compound; space group; theory; result
AgHgAuS2; C2/c; r²SCAN+rVV10; "unit-cell volume 454.8 Å³; number of atoms in the cell 20; volume per atom 22.74 Å³"
Gd3ZnAlS7; P63; PBE+U; "unit cell volume 522.0 Å³; number of formula units Z 2; volume per atom 21.75 Å³"
GdAg9Au17; Cm; DFT (r2SCAN); "cell volume 962.3 Å³; number of formula units Z 2"
Co9Cu5; P3m1; DFT-PBEsol; "volume of the unit cell (Z = 1) 149.8 Å³; volume per atom 10.70 Å³"
lanthanum polonide; Fm-3m; TM; unit cell volume (8 atoms) 284.2 Å³
Hg5Al2Br8; P-1; r²SCAN+D4; cell volume (Z = 1) 488.9 Å³
CaNi2AlAs; I-4m2; BEEF-vdW; cell volume (10 atoms) 170.1 Å³
Pd3Cd; R-3m; HSE12; "volume of the conventional unit cell (hexagonal axes) 191.5 Å³; number of formula units Z 3"